Calculated properties

We ran Eliashberg theory (on r2SCAN's linear response, with PBEsol's spin-orbit correction) on Tl3Sr2Li (Cm) and found that its Sommerfeld coefficient γ (r2SCAN, SOC-corrected where applicable) is 10.89 mJ/(mol K²), its anisotropic Eliashberg Tc with the r2SCAN functional (incl. SOC correction, if any) is 0.9 K, its λep is 0.58, its Tc (isotropic Migdal–Eliashberg) is 0.8 K, its intrinsic London penetration depth from r²SCAN, with any correction for spin-orbit coupling is 90 nm and its ξ_clean (r²SCAN, incl. spin-orbit coupling correction, if any) is 434 nm. When V6Fe4Mn3O24 (P-1) is calculated with r2SCAN+U, the energy separation to the next valence band of the same spin is 0.02 eV. We ran r2SCAN+rVV10 on AgLi4I5 (P3m1) and found that its E_hull is 7 meV atom⁻¹, its cohesive energy Ec is 2.83 eV/atom, its density ρ is 3.92 g cm⁻³ and its formation energy per atom including spin-orbit coupling is -1.124 eV/atom. When C19H16N2 (P-1) is calculated with HSE06, the calculated smallest direct gap is 3.35 eV and the calculated band-gap energy (incl. SOC) is 3.08 eV. When V2ZnMgBaO8 (Iba2) is calculated with r2SCAN, the 11 component of the elastic stiffness tensor in Voigt notation is 147 GPa, the 12 component of the elastic stiffness tensor in Voigt notation is 64.3 GPa, the 13 component of the elastic stiffness tensor in Voigt notation is 64.0 GPa, the 22 component of the elastic stiffness tensor in Voigt notation is 147 GPa, the 23 component of the elastic stiffness tensor in Voigt notation is 80.7 GPa and the 33 component of the elastic stiffness tensor in Voigt notation is 148 GPa. When TaMnPd6 (P4/mmm) is calculated with OFR2, the volume per atom is 14.7 Å³ per atom. We ran r2SCAN on PdPtB (Pmn21) and found that its CIE L* is 74, its a* coordinate in CIELAB color space is -2, its b* is 4 and its CIELAB chroma is 4. When NiAg6F12 (R-3) is calculated with r2SCAN+U, the closest Ni–F contact distance is 1.98 Å and the closest Ag–F contact distance is 2.17 Å. When Si(111) with a RhGe overlayer is calculated with r2SCAN with HSE06 band edges, the Schottky barrier height for electrons is 0.490 eV and the Schottky barrier height for holes is 0.629 eV. We ran r2SCAN on Au3Mg2Ba (Cmcm) and found that its closest Mg–Au contact distance is 2.69 Å and its closest Ba–Au contact distance is 3.41 Å. We ran PET-OMat-S (machine-learned potential) on KYO2 (P63/mmc) (at 10 GPa) and found that its volume per atom is 14.8 Å³ per atom. When a dilute solid solution of tin in TiNiSi-type CoMnGe is calculated with r2SCAN (remark: it replaces Ge; with a chemical potential of 0.0 eV for the replaced atom), the solution energy relative to the elemental solute is 1.19 eV. When RhYPO (P4/nmm) is calculated with r2SCAN, the volume per atom is 15.5 Å³ per atom. When an Al(100)/NaI(100) stack is calculated with r2SCAN+rVV10 with HSE06 band edges (remark: this method failed a lab check: a barrier's change between two metals on one substrate), the Schottky barrier height for electrons is 2.37 eV and the Schottky barrier height for holes is 2.10 eV. We ran r2SCAN on ZnMoTa2 (P4/mmm) and found that its 11 component of the elastic stiffness tensor in Voigt notation is 343 GPa, its 12 component of the elastic stiffness tensor in Voigt notation is 141 GPa, its 13 component of the elastic stiffness tensor in Voigt notation is 141 GPa, its 33 component of the elastic stiffness tensor in Voigt notation is 281 GPa, its 44 component of the elastic stiffness tensor in Voigt notation is 99.5 GPa and its 66 component of the elastic stiffness tensor in Voigt notation is 107 GPa. When BiHgBaCs (F-43m) is calculated with RPA@r2SCAN, the formation energy from the elements is -0.65 eV/atom. When As on the In site in CuAu-ordered AlInAs2 (P-4m2) is calculated with r2SCAN+rVV10 with HSE06 band edges (remark: further charges may be stable), the trap level Et − Ev (2+/+) is 0.29 eV, the trap depth Ec − Et (2+/+) is 1.24 eV, the trap level Et − Ev (+/0) is 0.71 eV and the donor ionization energy (+/0) is 0.82 eV. When electrons in YAgO2 (P63/mmc) is calculated with r2SCAN + SOC, the thermopower at room temperature for a doping level of 1e+18 cm⁻³ is -446 μV/K, the thermopower at room temperature for a doping level of 1e+19 cm⁻³ is -253 μV/K and the thermopower at room temperature for a doping level of 1e+20 cm⁻³ is -93 μV/K. When Zr2MnIn2S6 (C2/m) is calculated with PBEsol, the a-axis length is 6.259 Å, the b-axis length is 10.88 Å, the c-axis lattice parameter is 7.577 Å, the density ρ is 4.415 g cm⁻³, the avg. NN distance rNN is 2.620 Å and the β (conventional cell) is 106.1 °. When V2WRh9 (P4/mmm) is calculated with r2SCAN, the ħω_p (intraband, unscreened) is 5.40 eV, the lowest of the three principal unscreened plasma energies is 5.20 eV, the lowest bulk plasmon energy is 9.54 eV, the negative of the ratio of the real to the imaginary part of the permittivity at 633 nm is 0.01, the absorptance averaged over the solar spectrum in the opaque limit is 29 % and the fraction of daylight transmitted by a 10-nm-thick film is 5 %. We ran r2SCAN on Y2BaSi2O7F2 (P-1) and found that its axial strain εa (%) at a volume strain of 1% is 0.51, its percent change in lattice parameter b per 1% change in volume is 0.22 and its relative change in cell parameter c (%) for a relative volume change of 1% is 0.12. When LiO2 (P42/mnm) is calculated with r2SCAN, the electronic DOS in a window of about ±0.2 eV centered on the Fermi energy is 0.880 states/eV per atom and the ΔE relative to Pnnm is 205.7 meV atom⁻¹. We ran r2SCAN on MgZr2In (I4/mmm) and found that its interband ε2 at 0.5 eV is 70, its interband ε2 at 0.75 eV is 46, its interband ε2 at 1 eV is 25, its interband ε2 at 1.25 eV is 21, its interband ε2 at 1.5 eV is 19 and its interband ε2 at 2 eV is 16. When Cu2BaSrAs2 (P-3m1) is calculated with HSE06 (remark: doubtful), the calculated smallest direct gap is 0.877 eV. We ran r2SCAN+rVV10 with HSE06 band edges on orthorhombic perovskite BaTiO3(010) with a GaAs(110) overlayer and found that its hole barrier from GaAs into BaTiO3 is 3.46 eV and its electron barrier from BaTiO3 into GaAs is 1.25 eV. When InScZnTe3 (P21/m) is calculated with HSE06, the calculated energy gap is 0.85 eV. We ran r2SCAN on ZnIrNiFe (I-4m2) and found that its m(Fe) is 3.25 Bohr magnetons, its m(Ni) is 0.69 Bohr magnetons and its m(Ir) is 0.53 Bohr magnetons. We ran r2SCAN on Ba3Ca2Si2N6 (C2/c) (at 300 K) and found that its 100 × F_cubic/F_harmonic at classical thermal displacements is 15, its 4ph percentage of the scattering rate of heat-carrying modes is 7 and its coherence contribution to lattice thermal conductivity in percent is 11. We ran r2SCAN on Mn3Co (Cmcm) and found that its average net Bader charge per Mn atom is 0.19 e and its average net Bader charge per Co atom is -0.57 e. We ran r2SCAN on Ru3WC4 (R3m) and found that its formation energy from the elements is 0.43 eV/atom. When SrPdSi (P-6m2) is calculated with HSE06, the calculated energy gap is 0.00 eV. We ran r2SCAN with HSE06 band edges on In on the Ga site in Ga7InN8 (Cm) (site 2a at 0.09 0 0.67, in equilibrium with the phases into which the crystal would decompose) and found that its ΔHf (EF = E_VBM + Eg/2) is 0.22 eV.